orthorhombic Dy$_{2}$TeS$_{2}$ [Pnma] was studied in a search for surface states (r2SCAN) (remark: 4f levels left out), where its computed portion of the bandgap spanned by surface states equals 0.33 eV, its computed extension of filled surface states into the gap from the valence band edge equals 0.33 eV and its computed extension of empty surface states into the gap from the conduction band edge equals 0.00 eV.
Within a search for surface states (r2SCAN), γ-Ca$_{2}$GeO$_{4}$ (face: (1 0 0), atoms: as cut) is found to have a computed portion of the bandgap spanned by surface states of 1.55 eV, a computed extension of filled surface states into the gap from the valence band edge of 0.28 eV and a computed extension of empty surface states into the gap from the conduction band edge of 1.27 eV.